Calculated properties

Crystal  Space group  Method  Result
yttrium platinum arsenide YPtAs  P6$_{3}$/mmc, No. 194  r2SCAN  mean linear CTE at 300 K 10.8 10⁻⁶/K; average linear thermal expansion coefficient between 300 and 1000 K 11.2 10⁻⁶/K; direction-averaged linear thermal expansivity at 300 K from a full quasi-harmonic calculation 11.5 10⁻⁶/K; electronic contribution to the thermal expansion coefficient 0.2 10⁻⁶/K; thermodynamic Gruneisen parameter (300 K) 1.83; thermal pressure slope α$_{V}$·K$_{T}$ at 300 K 3.6 MPa/K
C$_{16}$H$_{10}$N$_{2}$OS  P$\bar{1}$, No. 2  r2SCAN  band gap E$_{g}$ neglecting spin-orbit coupling (r2SCAN) 1.81 eV
Fd$\bar{3}$m Ge (111) on a Fm$\bar{3}$m CaO (100) substrate  -  r2SCAN+rVV10 with HSE06 band edges  valence-band edge of the film above that of the substrate 3.47 eV; conduction-band edge of the film above that of the substrate -1.17 eV
Li$_{2}$MgSiSe$_{4}$  I$\bar{4}$2m, No. 121  OFR2  CBM effective mass 0.27 m_0
Cmcm InPO4(001) on P-43m Cu3TaS4(110)  -  r2SCAN+rVV10 with HSE06 band edges  valence-band edge of the film above that of the substrate -1.49 eV; conduction-band edge of the film above that of the substrate 0.19 eV
Hf-Zn-Sn compound Hf$_{2}$Zn$_{2}$Sn  Cmmm, No. 65  r2SCAN  reflectivity at 450 nm 51 %; reflectivity at 550 nm 52 %; reflectivity at 633 nm 57 %; reflectivity at 650 nm 57 %
La2Pd4GeSb3  P-4m2  r2SCAN  occupation n_5p per Sb atom 3.4; band center ε_5p − E$_{F}$ of occupied Sb states -3.49 eV
hodgkinsonite (Zn$_{2}$MnSiO$_{6}$H$_{2}$)  -  r2SCAN+U  single-crystal elastic constant C46 6.9 GPa